Ba1 Cr2 La2 O9 Ti1 (space group Cmmm, no. 65) by r2SCAN+U -> ∂E_g/∂p -7.3 meV/GPa, calculated slope of E_g versus the natural logarithm of volume 1.40 eV, calculated direct-gap volume deformation potential a_V 1.40 eV, logarithmic volume derivative of the magnetic moment 0.23, bulk modulus 191 GPa
half-Heusler ZrNiBi by PBEsol with spin–orbit coupling -> electron-phonon coupling strength 0.61, partial λ of the lowest three phonon branches relative to λ_tot 53 %, superconducting critical temperature T_c 2.0 K, anisotropic T_c 2.1 K, Tc (McMillan) 2.2 K, Allen–Dynes T_c 2.3 K
calcium magnesium pyrophosphate (space group P-1, no. 2) by r²SCAN -> peak center of the strongest Raman line 1049 cm⁻¹, percent of the area under the Raman spectrum due to the strongest band 18, Raman scattering efficiency S of the strongest mode 24 ×10⁻⁹ per cm per sr, spectrally integrated Raman efficiency (all bands) 130 ×10⁻⁹ per cm per sr, average electronic contribution to the dielectric constant 2.68
ZnCd5Be2S4Te4 (space group Cm) by HSE -> Cd–neighbour distance averaged over the 4 closest atoms 2.649 Å, Zn–neighbour distance averaged over the 4 closest atoms 2.562 Å
Al2 S1 Si1 (space group I-42d, no. 122), Al/Si site exchange, charge: 0 by r²SCAN -> formation energy of a close antisite pair 2.50 eV
TlGaSSe (space group P63mc) by PBE0 -> calculated energy gap 1.43 eV
LiCmW2O8 (space group P-1) by r²SCAN -> absolute local spin moment on curium including SOC 6.28 Bohr magnetons
Nb1 O7 Y3 (space group P-1, no. 2), positive charge carriers (holes) by r2SCAN with spin–orbit coupling -> peak relaxation-time-normalized power factor at 300 K 8.9 ×10¹⁰ W/(m K² s), peak relaxation-time-normalized power factor at 600 K 13 ×10¹⁰ W/(m K² s), peak relaxation-time-normalized power factor at 900 K 14 ×10¹⁰ W/(m K² s)
Ag2 Cd1 Ge1 Se3 Te1 (space group Cm, no. 8) by r2SCAN+rVV10 shifted to the HSE06 gap -> calculated optical absorption onset relative to E_g 0.05 eV, direct absorption edge (α = 10 μm⁻¹) 1.90 eV, absorption coefficient at 589 nm from direct transitions 12 per μm, ideal solar cell efficiency η (thickness L = 0.5 μm, direct absorption) 21.8 %
Mn1 Pd1 Te2 (space group R3m, no. 160) by r2SCAN+rVV10 -> interband ε_2 at 3 eV 4.2, interband ε_2 at 5 eV 7.2
amorphous Si0.4286N0.5714, substitutional antimony on the silicon site, mean over sites by HSE (remark: this method failed its lab check in oxides; a learned potential made the glass) -> donor level (1+/0) above E_v 1.63 eV, donor level (1+/0) below E_c 2.58 eV, acceptor level (0/1-) above E_v 1.57 eV, acceptor level (0/1-) below E_c 2.64 eV, transition level (1+/1-) above E_v 1.60 eV, transition level (1+/1-) below E_c 2.61 eV
O10 P2 Sr1 V2 (space group Fdd2, no. 43) by r2SCAN+U -> bulk elastic modulus 117 GPa
O9 Sr3 W2 (space group R-3c, no. 167) by r²SCAN -> electron DOS effective mass 11 m_e, effective DOS N_c (T = 300 K) 9.3e+20 cm⁻³, energy of the next conduction band above the lowest one 0.00 eV, hole effective mass 3.0 m_e, m_h* (DOS) 2.8 m_e, valence-band effective DOS at 300 K 1.2e+20 cm⁻³
Co2 Hf1 Zn1 Zr1 (space group Imm2, no. 44) by r2SCAN with spin–orbit coupling -> local orbital moment on Co for spin quantisation along the c axis 0.047 Bohr magnetons, orbital magnetic moment of hafnium with spins along the b axis -0.004 Bohr magnetons, orbital magnetic moment of zirconium with spins along the b axis -0.002 Bohr magnetons, orbital magnetic moment of cobalt with spins along the b axis 0.050 Bohr magnetons
Cr1 F1 H1 O1 (space group P2_12_12_1, no. 19) by r2SCAN+U -> number of electrons in occupied 3d states per Cr atom 4.4, band center ε_3d − E_VBM of occupied Cr states -1.73 eV, number of electrons in occupied 2p states per O atom 5.1, band center ε_2p − E_VBM of occupied O states -6.03 eV, number of electrons in occupied 1s states per H atom 0.3, band center ε_1s − E_VBM of occupied H states -8.60 eV
Hf2ZrIr (space group P4/mmm) by r²SCAN -> hyperbolic bandwidth 0.00 eV, average interband dielectric loss factor ε″ over the 800–2500 nm band 42
As1 Ba1 In1 O1 (space group Pmc2_1, no. 26) by r2SCAN+rVV10 -> number of electrons in occupied 5p states per Ba atom 5.9, band center ε_5p − E_VBM of occupied Ba states -12.80 eV, number of electrons in occupied 5s states per In atom 0.9, band center ε_5s − E_VBM of occupied In states -6.03 eV, number of electrons in occupied 5p states per In atom 1.3, band center ε_5p − E_VBM of occupied In states -3.98 eV
In1 La2 Ru2 (space group C2/c, no. 15) by r²SCAN -> average interband dielectric loss factor ε″ over the 800–2500 nm band 32
In1 Ru6 V4 Zn1 (space group I4/mmm, no. 139) by HSE -> calculated energy gap 0.00 eV
bixbyite indium oxide, zirconium-carbon pair (Zr_In–C_O) by HSE (remark: C_O–Zr_In(+7) may not be converged; C_O(+6) may not be converged) -> complex binding energy (Fermi level at the host's own trapped hole's level, positive if bound) -2.27 eV
S1 Sb1 Se1 Tl1 (space group P-1, no. 2) by r2SCAN+rVV10 -> average volume per atom 28.2 Å^3/atom
Cu2 Mn1 S4 Si1 (space group Pmn2_1, no. 31), at 600 K by r²SCAN -> lattice thermal conductivity 2.1 W/(m K), k_L (no isotope scattering) 2.1 W/(m K), lattice thermal conductivity of a polycrystal with 100 nm grains 1.4 W/(m K), lattice contribution to the thermal diffusivity 0.97 mm²/s, heat capacity at constant volume (C_v) 2.17 MJ/(m³ K), anharmonic phonon line width in % of frequency (heat-capacity-weighted average) 6.0
2H-CuScO2 (space group P63/mmc) by r²SCAN -> in-plane (ab) hole effective mass 2.4 m_e, effective mass of holes in the c direction 11 m_e
Ga1 Mn1 (space group I4_1/amd, no. 141) by r²SCAN -> magnetization 1.29 T, spin polarization P at the Fermi energy -35 % [measured: Ga1 Mn1 (L1_0, P4/mmm): saturation magnetisation = 0.78 T]
Cd2OSe (space group I-42d), Se vacancy by HSE (remark: further charges may be stable) -> double donor level (2+/1+) above E_v 0.80 eV, double donor level (2+/1+) below E_c 0.03 eV, donor level (1+/0) above E_v 0.84 eV, donor level (1+/0) below E_c 0.00 eV
Nb14RhGa (space group Cmmm) by r²SCAN -> number of electrons in occupied 4d states per Nb atom 4.2, barycentre of the filled part of the Nb 4d band referenced to the Fermi energy -1.81 eV, number of electrons in occupied 4d states per Rh atom 8.1, barycentre of the filled part of the Rh 4d band referenced to the Fermi energy -3.27 eV, number of electrons in occupied 4s states per Ga atom 1.1, barycentre of the filled part of the Ga 4s band referenced to the Fermi energy -7.12 eV
lithium hexafluoroferrate (space group Pna2_1, no. 33) by r2SCAN+U -> mean on-site force constant Φ_ii of Li 58 N/m, mean on-site force constant Φ_ii of Fe 356 N/m, mean on-site force constant Φ_ii of F 115 N/m
Au4 Ba3 Ga4 (space group Immm, no. 71) by Eliashberg theory (on r2SCAN's linear response, with PBEsol's spin-orbit correction) -> Sommerfeld constant from r2SCAN with any spin-orbit coupling correction included 28.49 mJ/(mol K²), r2SCAN superconducting critical temperature from the anisotropic Eliashberg equations with any spin–orbit coupling (SOC) correction applied 2.7 K, electron-phonon coupling constant λ 0.79, T_c (isotropic Migdal–Eliashberg) 2.3 K, relative width of the superconducting gap distribution on the Fermi surface in r2SCAN, with any spin-orbit coupling correction 48 %, defect-free London length λ_L calculated with r2SCAN, including the spin-orbit correction if any 82 nm
Ir1 Rh1 S3 (space group Pca2_1, no. 29) by r2SCAN+rVV10 -> bulk elastic modulus 182 GPa
Ba3CeTe7 (space group Imm2) by r2SCAN+rVV10 -> formation enthalpy -1.53 eV/atom
Pd6CuGa (space group P4/mmm) by r²SCAN -> cell length a 5.463 Å, cell parameter along the c axis 3.860 Å
LaPdSbO6 (space group P312), Sb on Pd's site, in equilibrium with the phases into which the crystal would decompose by r2SCAN with HSE06 band edges (remark: further charges may be stable) -> formation energy E_f of the defect with charge +1 for a Fermi level at the top of the valence band -2.54 eV